First-principles data

Formula  Space group  Theory  Result
SrHf4O9  I-4, #82  r2SCAN  conventional cell volume 342.2 Å³; number of atoms in the cell 28
Ag2HgBr4  I-4, #82  r²SCAN+rVV10  conventional cell volume (Z = 2) 421.1 Å³
Ta4Nb4C7P  Imm2, #44  PET-OMat-S (machine-learned potential)  conventional cell volume (32 atoms) 393.5 Å³
Zr5Ni4Al  P4/m  MACE-MPA-0 (machine-learned potential)  conventional cell volume 172.0 Å³; number of formula units Z 1
Cu2FeSnSe4  Fmm2  PBE  conventional cell volume 754.2 Å³; number of formula units Z 4
CaZrP2  R-3m, #166  LDA  conventional cell volume (hexagonal axes) 238.6 Å³; number of formula units Z 3
hexagonal CdTe  -  LDA  conventional cell volume (4 atoms) 132.5 Å³; volume per atom 33.14 Å³
CaMgRh2N2  P4/mmm, #123  LDA  conventional cell volume 82.62 Å³; number of atoms in the cell 6
MgInAsSe  P3m1, #156  HSE06  conventional cell volume 110.8 Å³; number of atoms in the cell 4
Al2Sn2Se3S  Fmm2  AM05  conventional cell volume (32 atoms) 805.3 Å³
K2CuMnBr6  P2_1/c, #14  r²SCAN+U+rVV10  conventional cell volume 553.0 Å³; number of atoms in the cell 20
V5W2Mo  I4/mmm, #139  r2SCAN  conventional cell volume 226.1 Å³; number of atoms in the cell 16
Al2PAs  Pmc2_1, #26  PET-OMat-S (machine-learned potential)  conventional cell volume 177.2 Å³; number of formula units Z 2; volume per atom 22.15 Å³
ordered Zr0.5Ti0.5H  Pmmm, #47  PBE  conventional cell volume (4 atoms) 46.35 Å³; volume per atom 11.59 Å³
Sc  Im-3m, #229  MACE-MPA-0 (machine-learned potential)  conventional cell volume 49.10 Å³; number of atoms in the cell 2
YRh2Ge2  I4/mmm, #139  PBE  conventional cell volume 177.5 Å³; number of formula units Z 2